Simulation summary

Calculations on trigonal Sn₂ZrSe₆ in P-3m1, no. 164 (with the lattice vectors of ZrPt₂Se₆) with rVV10 yield a lowest zone-centre optic mode frequency (negative when imaginary) of 35.06 cm-1.
Calculations on pyrite-type RuO₂ with PBEsol yield a lowest zone-centre optic mode frequency (negative when imaginary) of 219.1 cm-1.